First-principles data

Crystal, Symmetry, Theory, Remark, Result
Na3Sc2InS6, C2/m, DFT-PBEsol, -, hole conductivity effective mass (directional harmonic mean) 0.504 m₀; G_Hill 32.81 GPa; modulus of elasticity (Hill average) 81.85 GPa; ω_max(Γ) of the simulation cell 321.6 cm-1; mixing energy relative to NaInS2 and NaScS2 in the R-3m structure 20.11 meV atom⁻¹; Poisson's ratio (Voigt–Reuss–Hill average) 0.247
Cs3K2ThP3, P-1, DFT-HSE06, -, calculated Eg 1.84 eV
TiVCN, P3m1, DFT-PBEsol, without LO-TO splitting, maximum zone-center phonon frequency (no LO-TO splitting) 751 cm-1
CsRbRe2O8, I-4, DFT-r2SCAN, -, ε∞ (r2SCAN) 2.56